formula  symmetry  functional  minimum distance between any two atoms [angstrom]
CdC4N2H4Cl2  C2/m  r²SCAN  1.082